Cu$_2$NiSiO$_5$ in C2/m, No. 12
functional: r2SCAN+U
S$_{vib}$ at 50 K: 9.0 J/(mol K)
S$_{vib}$ at 100 K: 37.8 J/(mol K)
S$_{vib}$ at 200 K: 103.5 J/(mol K)
S$_{vib}$ at 298 K: 162.0 J/(mol K)
S$_{vib}$ at 600 K: 291.6 J/(mol K)
S$_{vib}$ at 1000 K: 398.7 J/(mol K)

Ba$_3$CaRu$_2$O$_9$ in P-3m1, No. 164
functional: DFT-r2SCAN
S$_{vib}$ at 50 K: 28 J/(mol K)
S$_{vib}$ at 100 K: 99 J/(mol K)
S$_{vib}$ at 200 K: 238 J/(mol K)
S$_{vib}$ at 298 K: 351 J/(mol K)
S$_{vib}$ at 600 K: 584 J/(mol K)
S$_{vib}$ at 1000 K: 766 J/(mol K)

C$_{12}$H$_{24}$Cl$_2$CuMn$_2$N$_4$O$_8$ in P-1, No. 2
functional: r2SCAN+rVV10
S$_{vib}$ at 50 K: 90 J/(mol K)
S$_{vib}$ at 100 K: 223 J/(mol K)
S$_{vib}$ at 200 K: 456 J/(mol K)
S$_{vib}$ at 298 K: 641 J/(mol K)
S$_{vib}$ at 600 K: 1118 J/(mol K)
S$_{vib}$ at 1000 K: 1590 J/(mol K)

Mg$_5$In$_2$ in Ibam, No. 72
functional: DFT-r2SCAN
S$_{vib}$ at 50 K: 30.8 J/(mol K)
S$_{vib}$ at 100 K: 91.7 J/(mol K)
S$_{vib}$ at 200 K: 188.3 J/(mol K)
S$_{vib}$ at 298 K: 252.7 J/(mol K)
S$_{vib}$ at 600 K: 371.7 J/(mol K)
S$_{vib}$ at 1000 K: 459.9 J/(mol K)